Computed values

At the r²SCAN+rVV10 level, rock-salt AgF (space group Fm-3m) shows a unit cell volume of 116.7 Å³, a number of formula units Z of 4 and a volume per atom of 14.59 Å³. According to rVV10, Mo4TiSTe9 (space group Cm, no. 8) has a unit cell volume (30 atoms) of 786.0 Å³. At the GGA-PBEsol level, Sc3Zr (space group P6_3/mmc, no. 194) shows a unit cell volume (8 atoms) of 185.0 Å³ and a volume per atom of 23.12 Å³. According to r²SCAN+SOC, Hf4Ru5Zn (space group P4/mmm, no. 123) has a conventional cell volume (10 atoms) of 161.4 Å³. At the GGA-PBEsol level, hexagonal La2O3 (space group P-3m1) shows a cell volume (5 atoms) of 79.81 Å³ and a volume per atom of 15.96 Å³. At the GGA-PBEsol level, Nb5Sb4 (space group I4/m, no. 87) shows a cell volume V of 372.6 Å³ and a number of atoms in the cell of 18. At the r2SCAN meta-GGA level, CuTi6N4 (space group R-3m, no. 166) shows a cell volume V (hexagonal axes) of 374.2 Å³, a number of atoms in the cell of 33 and a volume per atom of 11.34 Å³. According to PET-OMat-S (machine-learned potential), TiSi3O8 (space group P2/m, no. 10) has a volume of the conventional unit cell of 104.2 Å³ and a number of formula units Z of 1. According to r²SCAN+rVV10, C6H18F2N2Pd (space group C2/m) has a unit cell volume (58 atoms) of 434.9 Å³. According to r²SCAN+D3(BJ), C10H6Se2 (space group P-1, no. 2) has a volume of the unit cell (Z = 2) of 418.7 Å³ and a volume per atom of 11.63 Å³. At the r2SCAN meta-GGA level, InAl2As2P (space group Pm, no. 6) shows a volume of the unit cell of 285.0 Å³, a number of atoms in the cell of 12 and a volume per atom of 23.75 Å³. At the r2SCAN meta-GGA level, PbSnSeS (space group C2/m, no. 12) shows a cell volume (16 atoms) of 431.6 Å³.